{"formula": "K2SnTe2", "sg": "Pnma, #62", "xc": "r2SCAN+rVV10", "total spin moment [μB per formula unit]": 0.00}
{"formula": "MnPdTe2", "sg": "P-3m1, #164", "xc": "LAK", "total spin moment [μB per formula unit]": 3.63}
{"formula": "Ca2LaFeO6", "sg": "Fm-3m, #225", "xc": "r2SCANh", "remark": "not the ground state", "total spin moment [μB per formula unit]": 3.0}
{"formula": "Mo6Co5Si7", "sg": "Ama2, #40", "xc": "DFT (r2SCAN)", "total spin moment [μB per formula unit]": 0.00}
{"formula": "Ca2ZnAl2Si", "sg": "P-6m2, #187", "xc": "DFT (r2SCAN)", "total spin moment [μB per formula unit]": 0.00}
{"formula": "CrAu2", "sg": "Pnma, #62", "xc": "DFT-PBEsol", "remark": "not the ground state", "total spin moment [μB per formula unit]": 3.85}
{"formula": "CsCeCdSe3", "sg": "Cmcm, #63", "xc": "DFT-PBEsol", "total spin moment [μB per formula unit]": 1.00}
{"formula": "LiAg3HfS4", "sg": "P-43m, #215", "xc": "hybrid DFT (HSE06)", "total spin moment [μB per formula unit]": 0.00}
{"formula": "Ca4HfC9", "sg": "Im-3m, #229", "xc": "DFT (r2SCAN)", "total spin moment [μB per formula unit]": 0.00}
{"formula": "MnAu2Ga", "sg": "Fm-3m, #225", "xc": "DFT-PBEsol", "remark": "another spin order may be lower", "total spin moment [μB per formula unit]": 3.92}
{"formula": "Mg6Zr4As3Se7", "sg": "P-3m1", "xc": "r2SCAN+rVV10", "total spin moment [μB per formula unit]": 0.00}
{"formula": "Fe3Ni2", "sg": "P4/mmm, #123", "xc": "DFT (r2SCAN)", "total spin moment [μB per formula unit]": 9.76}
{"formula": "LiCuPtO4", "sg": "Imma", "xc": "DFT (r2SCAN)", "total spin moment [μB per formula unit]": 0.00}
{"formula": "SrBeSi", "sg": "Immm, #71", "xc": "r2SCAN+rVV10", "remark": "the magnetic order is undecided", "total spin moment [μB per formula unit]": 0.14}
{"formula": "alpha-VIr", "xc": "r2SCAN0", "remark": "in its own antiferromagnetic order", "total spin moment [μB per formula unit]": 0.00}
{"formula": "Sc6Al2N", "sg": "Fm-3m, #225", "xc": "DFT (r2SCAN)", "remark": "the magnetic order is undecided", "total spin moment [μB per formula unit]": 0.83}